Q: What does DFT (PBEsol) give for Ga1 Pt2 Zr2 (C2/c)?
A: The conventional cell volume is 351.2 Å³, the number of formula units Z is 4 and the volume per atom is 17.56 Å³.

Task: estimate the DFT (PBE) result for Co1 Ni3 Pd1 Pt3 (Pmm2).
Answer: conventional cell volume 107.4 Å³ and number of formula units Z 1

Task: estimate the r2SCAN+rVV10 result for NaCa2ScTe4 (P2/m).
Answer: conventional cell volume 238.1 Å³, number of atoms in the cell 8 and volume per atom 29.76 Å³

Q: What does r2SCAN meta-GGA give for Cr1 Ge15 Hf24 (Imm2)?
A: The conventional cell volume (Z = 2) is 1504 Å³ and the volume per atom is 18.80 Å³.

Task: estimate the DFT (PBEsol) result for CoPd6Sb (P4/mmm).
Answer: conventional cell volume (Z = 1) 118.4 Å³

Task: estimate the optB88-vdW result for F1 Ir1 S1 (R3m).
Answer: conventional cell volume (hexagonal axes, Z = 3) 141.6 Å³

Q: What does DFT (PBE) give for B2 TiRu (Pm-3m)?
A: The conventional cell volume is 29.23 Å³ and the number of atoms in the cell is 2.

Task: estimate the MACE-MPA-0 (machine-learned potential) result for Ag1 Cu2 Rh1 (P4/mmm).
Answer: conventional cell volume (4 atoms) 56.21 Å³

Q: What does SevenNet-0 (machine-learned potential) give for Au3 Cu4 (Fmmm)?
A: The conventional cell volume is 409.6 Å³, the number of atoms in the cell is 28 and the volume per atom is 14.63 Å³.

Q: What does HSE06 hybrid DFT give for Mo1 N1 Ta1 (P4/nmm)?
A: The conventional cell volume is 73.07 Å³ and the number of formula units Z is 2.

Q: What does DFT-LDA give for As1 Te2 (C2/m)?
A: The conventional cell volume is 336.6 Å³ and the number of formula units Z is 4.

Task: estimate the r2SCAN+D3(BJ) result for C12H14N4O6Zn (P-1).
Answer: conventional cell volume (37 atoms) 345.0 Å³

Q: What does r2SCAN+rVV10 give for DyWB4 (Pbam)?
A: The conventional cell volume is 252.0 Å³, the number of atoms in the cell is 24 and the volume per atom is 10.50 Å³.

Task: estimate the PET-OMAD-S+D3(BJ) (machine-learned potential) result for Ga2 Se3 Te1 Tl2 (P3m1).
Answer: conventional cell volume (8 atoms) 214.5 Å³

Task: estimate the PET-OMat-S (machine-learned potential) result for Cu2 S1 Se3 Tl2 (C2).
Answer: conventional cell volume 409.6 Å³ and number of formula units Z 2

Task: estimate the r2SCAN+U result for Mg1 Ni4 O8 (R-3m).
Answer: conventional cell volume (hexagonal axes) 404.8 Å³, number of atoms in the cell 39 and volume per atom 10.38 Å³

Q: What does r2SCAN meta-GGA give for Br4 Cl1 In1 Rb2 (I4mm)?
A: The conventional cell volume (Z = 2) is 603.2 Å³ and the volume per atom is 37.70 Å³.

Task: estimate the HSE06 hybrid DFT result for Cr1 Hf2 N4 Zr1 (Pmmm).
Answer: conventional cell volume (Z = 1) 89.34 Å³

Q: What does r2SCAN meta-GGA give for Cs1 Hf2 K1 Te4 (Pm)?
A: The conventional cell volume (8 atoms) is 263.4 Å³.

Task: estimate the PET-OMAD-S (machine-learned potential) result for chalcopyrite copper indium sulfide (I-42d).
Answer: conventional cell volume 332.3 Å³ and number of formula units Z 4

Task: estimate the r2SCAN meta-GGA result for alpha-cristobalite silica.
Answer: conventional cell volume 172.0 Å³ and number of atoms in the cell 12

Task: estimate the DFT (PBEsol) result for AgCuGa2Se4 (I-4).
Answer: conventional cell volume (Z = 2) 366.2 Å³

Task: estimate the r2SCAN meta-GGA result for Ca1 P2 Pd1 Rh1 (I-4m2).
Answer: conventional cell volume 160.2 Å³ and number of atoms in the cell 10

Q: What does r2SCAN meta-GGA give for Cs2 F5 Hf1 O1 Rb1 (I4mm)?
A: The conventional cell volume is 423.6 Å³ and the number of formula units Z is 2.

Q: What does r2SCAN+rVV10 give for Cs2 Cu2 S2 Se2 Sn1 (Ima2)?
A: The conventional cell volume (Z = 4) is 963.0 Å³.

Q: What does r2SCAN meta-GGA give for N3 Pr2 Si1 (Cmce)?
A: The conventional cell volume (Z = 8) is 699.8 Å³ and the volume per atom is 14.58 Å³.

Q: What does r2SCAN meta-GGA give for iron monosilicide (P6/mmm)?
A: The conventional cell volume is 77.64 Å³ and the number of formula units Z is 3.

Task: estimate the r2SCAN+D3(BJ) result for Hg1 S1 Se1 Zn1 (R3m).
Answer: conventional cell volume (hexagonal axes) 286.1 Å³, number of formula units Z 3 and volume per atom 23.84 Å³

Task: estimate the HSE06 hybrid DFT result for Cd1 Ir2 Y2 (Immm).
Answer: conventional cell volume (Z = 2) 213.5 Å³ and volume per atom 21.35 Å³

Task: estimate the DFT-LDA result for Al2 As3 Ga1 (Immm).
Answer: conventional cell volume 215.8 Å³ and number of atoms in the cell 12

Task: estimate the HSE06 hybrid DFT result for P2 Pb3 Se6 (P-3).
Answer: conventional cell volume 317.4 Å³, number of atoms in the cell 11 and volume per atom 28.86 Å³

Task: estimate the CHGNet 0.3.0 (machine-learned potential) result for zinc oxide (R3m).
Answer: conventional cell volume (hexagonal axes, 24 atoms) 297.6 Å³ and volume per atom 12.40 Å³